Computed values

r²SCAN+D3(BJ) predicts that C10 Cl4 N4 S4 in P2_1/c has a volume of the unit cell of 749.2 Å³ and a number of atoms in the cell of 44.
PBEsol gives Ni1 Si4 Ti3 in Pm a volume of the unit cell of 110.0 Å³ and a number of atoms in the cell of 8.
r2SCAN predicts that Mg3 N1 Sb1 in P6_3/mmc has a volume of the unit cell (Z = 4) of 341.2 Å³ and a volume per atom of 17.06 Å³.
PBEsol gives VNi in P4/mmm a volume of the unit cell of 22.99 Å³, a number of formula units Z of 1 and a volume per atom of 11.49 Å³.
r²SCAN+rVV10 gives Be1 Ca1 Mg18 S1 Se19 in P3m1 a volume of the unit cell of 811.2 Å³ and a number of atoms in the cell of 40.
HSE06 predicts that Ag3 Te4 V1 in P-43m has a volume of the unit cell (Z = 1) of 274.1 Å³.
r2SCAN predicts that SmHg2 in P6/mmm has a volume of the unit cell (Z = 1) of 73.95 Å³.
r2SCAN gives In2MnZr2S6 in C2/m (remark: not the ground state) a volume of the unit cell (Z = 2) of 531.2 Å³.
r2SCAN predicts that Cu2 Hf1 In1 in Fm-3m has a volume of the unit cell of 255.9 Å³ and a number of atoms in the cell of 16.
r2SCAN gives Fe1 S6 Ta2 in Cm a volume of the unit cell (18 atoms) of 347.9 Å³.
revPBE gives Sb1 Zn5 in R32 a volume of the unit cell (hexagonal axes, Z = 3) of 362.3 Å³ and a volume per atom of 20.13 Å³.
PET-OMAD-S (machine-learned potential) gives Bi5 Hg2 Pb1 in Cm a volume of the unit cell (16 atoms) of 465.6 Å³ and a volume per atom of 29.10 Å³.
r2SCAN gives Al1 Mo1 N2 Ta2 in P4/nmm a volume of the unit cell (Z = 2) of 146.2 Å³ and a volume per atom of 12.19 Å³.
PBE+D3(BJ) gives ordered WS1.5Se0.5 in Cm a volume of the unit cell of 215.7 Å³, a number of atoms in the cell of 12 and a volume per atom of 17.97 Å³.
LDA gives C3 Ge1 Si4 in P-43m a volume of the unit cell of 98.60 Å³ and a number of atoms in the cell of 8.
rVV10 predicts that Pt1 S8 Se2 Sn4 in Cm has a volume of the unit cell of 707.7 Å³ and a number of atoms in the cell of 30.